First-principles data

Crystal; Symmetry; Method; Remark; Result
rock-salt strontium monoselenide; -; MS2; -; volume of the conventional unit cell (8 atoms) 245.9 Å³
CaCo2Ge2; I4/mmm; DFT (r2SCAN); -; "cell volume V 160.1 Å³; number of atoms in the cell 10"
CsBe2I5; P31m; DFT (r2SCAN); -; cell volume V (Z = 1) 306.9 Å³
Sb4Si3GeS4; I-42m; rVV10; -; "cell volume 533.2 Å³; number of atoms in the cell 24"
Na2LaTa2O7; I4/mmm; DFT (r2SCAN); -; "unit cell volume 323.3 Å³; number of formula units Z 2"
Li2CdSiS4; Pc; HSEsol; -; cell volume (Z = 2) 325.9 Å³
DyZn12; I4/mmm; DFT (r2SCAN); -; cell volume V (Z = 2) 391.3 Å³
NaSrSCl; R3m; DFT (PBEsol); -; "cell volume (hexagonal axes, 12 atoms) 307.1 Å³; volume per atom 25.59 Å³"
CdI3; Pmmn; r2SCAN+D4; -; "volume of the unit cell 346.5 Å³; number of atoms in the cell 8"
InHBrI; R3m; HSE06+D3(BJ); doubtful: it relaxed to a cell whose proportions differ from the given one's by over 8%; unit cell volume (hexagonal axes, Z = 3) 264.0 Å³
GeCO4; P4/nbm; SevenNet-l3i5 (machine-learned potential); -; "cell volume 100.2 Å³; number of formula units Z 2; volume per atom 8.348 Å³"
Ti2Si2TeSe; P4mm; r2SCAN-L; doubtful: it relaxed to a cell whose proportions differ from the given one's by over 8%; "volume of the unit cell 114.4 Å³; number of formula units Z 1"
NaPH2Se2; C2/m; r2SCAN+rVV10; -; "conventional cell volume 475.2 Å³; number of formula units Z 4"
HfNiBi; P6_3mc; DFT (r2SCAN); -; volume of the conventional unit cell (Z = 2) 116.8 Å³
CrMn2SbN; P4/mmm; DFT (r2SCAN); -; "unit cell volume 72.60 Å³; number of atoms in the cell 5"
Mo2Mn2FeCoGa2; P-4m2; DFT (PBEsol); -; unit cell volume (Z = 1) 97.50 Å³